{"formula": "Y3Pb", "sg": "Pm-3m", "xc": "DFT (PBE)", "unit cell volume [Å³]": 117.2, "number of atoms in the cell": 4}
{"formula": "post-perovskite CaPtO3", "xc": "r2SCAN meta-GGA", "volume of the conventional unit cell [Å³]": 228.4, "number of formula units Z": 4}
{"formula": "NaInSn intermetallic", "sg": "F-43m, no. 216", "xc": "r2SCAN meta-GGA", "conventional cell volume [Å³]": 340.3, "number of atoms in the cell": 12}
{"formula": "Al3 As1 N1 P1", "sg": "P3m1, no. 156", "xc": "MACE-MPA-0 (machine-learned potential)", "conventional cell volume (Z = 1) [Å³]": 107.0, "volume per atom [Å³]": 17.83}
{"formula": "lanthanum zinc tin hydride LaZnSnH", "sg": "P4/nmm, no. 129", "xc": "r2SCAN meta-GGA", "unit cell volume [Å³]": 155.0, "number of atoms in the cell": 8}
{"formula": "diamond-cubic Ge", "sg": "Fd-3m, no. 227", "xc": "DFT (PBE)", "volume of the unit cell [Å³]": 191.2, "number of atoms in the cell": 8, "volume per atom [Å³]": 23.90}
{"formula": "Bi12SiO20", "sg": "I23", "xc": "HSEsol", "volume of the conventional unit cell (Z = 2) [Å³]": 1009}
{"formula": "chalcopyrite AgAlSe2", "sg": "I-42d", "xc": "r2SCAN meta-GGA", "cell volume V (16 atoms) [Å³]": 393.8}
{"formula": "lanthanum boride LaB6", "sg": "Pm-3m, no. 221", "xc": "rev-vdW-DF2", "volume of the conventional unit cell [Å³]": 71.19, "number of formula units Z": 1, "volume per atom [Å³]": 10.17}
{"formula": "cobalt nickel silicide CoNiSi4", "sg": "R-3m, no. 166", "xc": "DFT (PBE)", "unit cell volume (hexagonal axes) [Å³]": 234.0, "number of atoms in the cell": 18}
{"formula": "Ba4Ag3Ge20", "sg": "Pm-3n", "xc": "B3LYP", "unit cell volume [Å³]": 1372, "number of atoms in the cell": 54}
{"formula": "TaW3Mo4 intermetallic", "sg": "P2/m, no. 10", "xc": "PET-OMat-S (machine-learned potential)", "volume of the conventional unit cell [Å³]": 129.6, "number of formula units Z": 1}
{"formula": "RbLiPa2Te5", "sg": "I4/mcm", "xc": "r2SCAN+rVV10", "volume of the unit cell [Å³]": 1140, "number of formula units Z": 4, "volume per atom [Å³]": 31.67}
{"formula": "Au3CuS2", "sg": "I41/amd", "xc": "DFT (PBEsol)", "conventional cell volume (48 atoms) [Å³]": 927.4}
{"formula": "As1 Ba1 Mn1 P1", "sg": "I4/mmm, no. 139", "xc": "DFT (PBEsol)", "unit cell volume [Å³]": 354.3, "number of formula units Z": 4, "volume per atom [Å³]": 22.14}
{"formula": "CsNaSe", "sg": "F-43m", "xc": "r2SCAN meta-GGA", "unit-cell volume (12 atoms) [Å³]": 486.9, "volume per atom [Å³]": 40.57}
{"formula": "Cs1 La1 S1 Te1", "sg": "R3m, no. 160", "xc": "N12", "cell volume V (hexagonal axes) [Å³]": 440.8, "number of formula units Z": 3}
{"formula": "Sr2La2CuAgO8", "sg": "Amm2", "xc": "r2SCAN meta-GGA", "volume of the unit cell (28 atoms) [Å³]": 389.3, "volume per atom [Å³]": 13.90}
{"formula": "HfZrGe2", "sg": "R-3m", "xc": "TPSS", "unit-cell volume (hexagonal axes, 12 atoms) [Å³]": 240.8, "volume per atom [Å³]": 20.06}
{"formula": "molybdenum silver carbide Mo6AgC", "sg": "Amm2, no. 38", "xc": "r2SCAN meta-GGA", "cell volume V [Å³]": 2350, "number of formula units Z": 20}
{"formula": "Au4Al", "sg": "P213", "xc": "r2SCAN meta-GGA", "volume of the conventional unit cell [Å³]": 339.6, "number of formula units Z": 4}
{"formula": "MgPbSe2", "sg": "R3m", "xc": "DFT (PBEsol)", "cell volume V (hexagonal axes, Z = 3) [Å³]": 292.1}
{"formula": "gold cobalt palladium arsenide AuCoPd2As2", "sg": "P-4m2, no. 115", "xc": "HISS", "remark": "doubtful", "unit cell volume [Å³]": 98.40, "number of atoms in the cell": 6, "volume per atom [Å³]": 16.40}
{"formula": "Pb2 S1 Se1", "sg": "R-3m, no. 166", "xc": "DFT (PBEsol)", "unit cell volume (hexagonal axes) [Å³]": 324.4, "number of formula units Z": 3}